Simulation summary

- a-Si–N–O (36.4 at.% Si, 18.2 at.% N and 45.5 at.% O), La dopant on a Si site, mean over sites, Fermi level at the valence band's top, against double hcp La and Si: DFT-r2SCAN (remark: the same calculation in HSE06 failed its lab check in oxides; a learned potential made the glass) defect formation energy E_f in the 0 charge state 1.78 eV, defect formation energy E_f in the -1 charge state 2.66 eV
- amorphous La2Hf2O7, H on O's site, mean over sites, Fermi level at the valence band's top, against H2 molecules and O2 molecules: DFT-HSE06 (remark: this method failed its lab check; a learned potential made the glass) defect formation energy E_f in the +1 charge state 0.95 eV
- a-Zr–Al–O (18.2 at.% Zr, 18.2 at.% Al and 63.6 at.% O), As dopant on an Al site, mean over sites, Fermi level at the valence band's top, against black As and fcc Al: DFT-r2SCAN (remark: the same calculation in HSE06 failed its lab check; a learned potential made the glass) defect formation energy E_f in the +2 charge state 2.54 eV, defect formation energy E_f in the +1 charge state 4.70 eV, defect formation energy E_f in the 0 charge state 5.70 eV, defect formation energy E_f in the -1 charge state 9.44 eV
- a-W–O (25 at.% W and 75 at.% O), interstitial Na atom, mean over sites, Fermi level at the valence band's top, against bcc Na: DFT-r2SCAN (remark: the same calculation in HSE06 failed its lab check; a learned potential made the glass) defect formation energy E_f in the +1 charge state -5.57 eV, defect formation energy E_f in the 0 charge state -3.03 eV
- a-Si–N–O (40 at.% Si, 40 at.% N and 20 at.% O), Gd dopant on a Si site, mean over sites, Fermi level at the valence band's top, against hcp Gd and Si: DFT-r2SCAN (remark: the same calculation in HSE06 failed its lab check in oxides; a learned potential made the glass) defect formation energy E_f in the 0 charge state 1.10 eV, defect formation energy E_f in the -1 charge state 1.36 eV